Calculated properties

compound  space group  system  method  theoretical largest eigenvalue gap in the neighborhood of the Fermi level [eV]  theoretical gap between the highest occupied and lowest unoccupied levels [eV]  measured
B5P3As2  Imm2  S on the P site (S_P) (site 2 of 2), 16.7% S doping  GGA-PBEsol  0.788  0.000  -
AlN  -  +0.75% biaxial strain in the (0001) plane  HSE06@PBE  5.366  5.366  unstrained AlN (adamantine, P63mc): band gap 6.2 eV (300 K)